GaAl5 in Cmmm by r²SCAN -> formation energy relative to the convex hull 32 meV atom⁻¹, cohesive energy of the solid 3.43 eV atom⁻¹, DOS at the Fermi level 0.37 per eV per atom, Sommerfeld constant without mass enhancement 5.16 mJ/(mol K²), crystal density 3.53 g/cc